formula & symmetry & case & theory & median free path (heat carriers) [nm] & median speed (heat carriers) [km/s] & median lifetime (heat carriers) [ps] \\
\hline
LiAlSe2 & Pna21 & at 600 K & r2SCAN & 73 & 2.2 & 29 \\
Ag2MgP2S6 & C2/c & at 300 K & r2SCAN+rVV10 & 24 & 2.1 & 10 \\
Ba3Cr2MoO9 & P63/mmc & at 300 K & r2SCAN+U & 65 & 3.2 & 16 \\
Gd2Ge2O7 & P41212 & at 600 K & r2SCAN & 13 & 2.3 & 5.3 \\
BaCa4Te5 & C2/m & at 600 K & r2SCAN+rVV10 & 18 & 1.9 & 8.5 \\
ZrTiS6 & Pm & at 300 K & r2SCAN+rVV10 & 31 & 2.9 & 10 \\
In2MoO6 & P42/mnm & at 300 K & r2SCAN & 21 & 3.2 & 5.0 \\
α-Zr5Si4 & - & at 600 K & r2SCAN & 39 & 3.7 & 10 \\
Ba2PN3 & P-1 & at 600 K & r2SCAN & 5.0 & 2.5 & 2.0 \\
Cd5TeS4 & R3m & at 300 K & r2SCAN+rVV10 & 28 & 1.5 & 19 \\
AgCrZrS4 & Imma & at 600 K & r2SCAN & 8.9 & 2.2 & 4.2 \\
Ba3Sc2O5S & P4/mmm & at 300 K & r2SCAN & 7.7 & 2.6 & 4.5 \\
BiAlCrO6 & P42nm & at 600 K & r2SCAN & 17 & 3.2 & 4.7 \\
Ba2Mg2As2O & P63/mmc & at 600 K & r2SCAN+rVV10 & 15 & 2.0 & 7.0 \\
Ca4Sn3GeN8 & R-3m & at 300 K & r2SCAN & 11 & 3.8 & 2.9 \\
Sr3P2S8 & R-3c & at 300 K & r2SCAN+rVV10 & 7.6 & 1.9 & 3.3 \\
CuSc5Se8 & F-43m & at 600 K & r2SCAN & 32 & 2.1 & 12 \\
cubic NiO & - & at 600 K & r2SCAN+U & 44 & 3.7 & 11 \\
BaHgO2 & R-3m & at 600 K & r2SCAN & 25 & 1.8 & 14 \\
wollastonite (CaSiO3) & P-1 & at 600 K & r2SCAN & 15 & 3.8 & 3.3 \\
YbBO3 & R-3c & at 600 K & r2SCAN & 12 & 2.8 & 4.0 \\
Y2Ti4O11 & C2/c & at 300 K & r2SCAN & 11 & 3.1 & 3.4 \\
Hf3SnO8 & P2 & at 600 K & r2SCAN & 25 & 2.6 & 8.4 \\
double perovskite Ba2ScNbO6 & - & at 600 K & r2SCAN & 6.1 & 3.4 & 2.7 \\
GePN3 & P21 & at 600 K & r2SCAN & 130 & 4.7 & 24 \\
SnMoO4 & I41md & at 600 K & r2SCAN & 34 & 3.7 & 8.3 \\
Rb2PbThSe4 & P2/m & at 300 K & r2SCAN+rVV10 & 17 & 1.5 & 9.9 \\
double perovskite Sr2YbSbO6 & - & at 600 K & r2SCAN & 14 & 2.8 & 4.7 \\
Mg3TeO6 & R-3 & at 300 K & r2SCAN & 44 & 4.1 & 9.9 \\
Rb2AgVSe4 & Fddd & at 300 K & r2SCAN+rVV10 & 7.3 & 1.3 & 4.5 \\
BaCa2Bi2 & P-3m1 & at 300 K & r2SCAN+rVV10 & 37 & 1.5 & 22 \\
Rh(SO4)F & P-1 & at 300 K & r2SCAN & 59 & 3.3 & 15 \\